DFT results

## cubic MgPd (110) on a double perovskite Ca3WO6 (010) substrate
r2SCAN+rVV10 results
remark: this method failed a lab check: work of separation
work per unit area to separate the interface into two free surfaces: 1.37 J m-2

## rhombohedral MoS2 (0001) on a cubic BP (111)B substrate
r2SCAN+rVV10 results
work per unit area to separate the interface into two free surfaces: 0.53 J m-2
shortest interfacial contact distance: 1.97 angstrom
interfacial dipole energy: -0.40 eV

## hexagonal LaSeF (10-10) on a tetragonal BaTiO3 (110) substrate, fit 3
r2SCAN+rVV10 results
work per unit area to separate the interface into two free surfaces: 0.632 J m-2
shortest interfacial contact distance: 2.47 angstrom
interfacial dipole energy: 0.801 eV

## Fm-3m MgS(100) on Fm-3m AgBr(100)
r2SCAN+rVV10 results
work per unit area to separate the interface into two free surfaces: 0.435 J m-2
shortest interfacial contact distance: 2.70 angstrom
interfacial dipole energy: -1.03 eV

## Zn(0001) on ScN(001) (rock salt structure)
r2SCAN+rVV10 results
remark: this method failed its lab check
reversible work per unit area to separate the interface into two free surfaces: 1.17 J m-2
work of adhesion (capped at twice the metal surface energy): 1.15 J m-2
equilibrium contact angle: 0 degrees

## P63/mmc Zr2InN(0001) on I4/mcm Ba3SiO5(110)
r2SCAN+rVV10 results
remark: this method failed a lab check: work of separation
work per unit area to separate the interface into two free surfaces: 1.68 J m-2

## Im-3m V(100) on Fm-3m CaS(100)
r2SCAN+rVV10 results
remark: this method failed a lab check: work of separation
work per unit area to separate the interface into two free surfaces: 1.15 J m-2

## tetragonal TiAl (110) on a hexagonal ZnS (10-10) [4H polytype] substrate
r2SCAN+rVV10 results
remark: this method failed a lab check: work of separation
work per unit area to separate the interface into two free surfaces: 1.40 J m-2

## V-terminated cubic perovskite-structured SrVO3 (001)/Rh (001) interface
r2SCAN+rVV10 results
remark: this method failed its lab check
reversible work per unit area to separate the interface into two free surfaces: 2.32 J m-2
work of adhesion (capped at twice the metal surface energy): 2.32 J m-2
equilibrium contact angle: 104 degrees

## cubic Si (100) on a cubic CdS (100) substrate
r2SCAN+rVV10 results
work per unit area to separate the interface into two free surfaces: 1.85 J m-2
shortest interfacial contact distance: 2.13 angstrom
interfacial dipole energy: -0.503 eV

## Im-3m Nb(100) on Pcca BiGaO3(001)
r2SCAN+rVV10 results
remark: this method failed a lab check: work of separation
work per unit area to separate the interface into two free surfaces: 2.20 J m-2

## hexagonal TaB2 (0001) on a hexagonal Nb4AlC3 (0001) substrate
r2SCAN+rVV10 results
work per unit area to separate the interface into two free surfaces: 5.86 J m-2
shortest interfacial contact distance: 3.04 angstrom
junction contact potential: 0.30 eV